DFT results

Crystal & Symmetry & Method & r2SCAN-calculated average linear thermal expansivity at T = 300 K [ppm/K] & Linear thermal expansivity α averaged from 300 K to 1000 K using the r2SCAN meta-GGA [ppm/K] & Average Grüneisen parameter at 300 K (r2SCAN) & Isochoric temperature derivative of pressure at 300 K from r2SCAN [MPa/K] & r2SCAN lattice thermal expansion coefficient (1/a)(da/dT) at 300 K [ppm/K] & Linear thermal expansion coefficient along the b axis at 300 K (r2SCAN) [ppm/K] \\
\hline
tetragonal ordered Ge$_{0.5}$Si$_{0.5}$O$_{2}$ & I$\bar{4}$ & r²SCAN, quasi-harmonic to first order & 5.1 & 7.0 & 0.23 & 0.40 & 10.5 & 10.5 \\